Computed values

1. CaAl₂SiO₆ (space group C2, monoclinic): r2SCAN Froehlich coupling parameter of the electron polaron 1.99, binding energy of the electron polaron 167 meV, electron polaron effective mass 0.66 mₑ, effective longitudinal optical phonon frequency 81 meV
2. AuGaI₄ (gold gallium iodide) (space group I-4, tetragonal): r2SCAN+rVV10 calculated smallest direct gap 2.21 eV, calculated band gap including spin-orbit coupling 1.95 eV